Simulation summary

According to r2SCAN meta-GGA, BaZrO3 [Imma] has a cell volume (Z = 4) of 297.4 Å³ and a volume per atom of 14.87 Å³.
At the r2SCAN+rVV10 level, orthorhombic BaLaRh2Si2 [Pmma] shows a unit cell volume (12 atoms) of 266.3 Å³.
According to DFT-LDA, BaMg2P2 [I4/mmm] has a unit cell volume (10 atoms) of 226.0 Å³ and a volume per atom of 22.60 Å³.
According to r2SCAN+rVV10, hexagonal Li2Ti3ZnBi3 [P63/mcm] has a unit-cell volume of 353.0 Å³, a number of formula units Z of 2 and a volume per atom of 19.61 Å³.
According to MACE-MPA-0 (machine-learned potential), tetragonal TiZr4O10 [I4/mmm] has a unit cell volume of 331.9 Å³ and a number of formula units Z of 2.
According to DFT (PBEsol), monoclinic Cu4TiTeS3 [Cm] has a unit-cell volume (Z = 2) of 325.1 Å³ and a volume per atom of 18.06 Å³.
According to r2SCAN meta-GGA, rhombohedral Na5ZnSiP [R3m] has a unit-cell volume (hexagonal axes, Z = 3) of 547.4 Å³ and a volume per atom of 22.81 Å³.
According to r2SCAN meta-GGA, LaAl2 [I41/amd] has a volume of the unit cell of 308.0 Å³, a number of atoms in the cell of 12 and a volume per atom of 25.67 Å³.
According to DFT (PBEsol), orthorhombic In3VO4 [Imm2] has a conventional cell volume (16 atoms) of 286.4 Å³ and a volume per atom of 17.90 Å³.
At the DFT (PBEsol) level, trigonal TlGeGaF6 [P3] shows a unit cell volume of 153.5 Å³, a number of formula units Z of 1 and a volume per atom of 17.05 Å³.
At the vdW-DF3-opt2 level, rhombohedral InAl5N4As2 [R3] shows a unit-cell volume (hexagonal axes) of 575.0 Å³ and a number of formula units Z of 3.
According to PET-OMat-S (machine-learned potential), hexagonal NaLiBa2Sb2 [P-62m] has a volume of the unit cell (18 atoms) of 619.7 Å³ and a volume per atom of 34.43 Å³.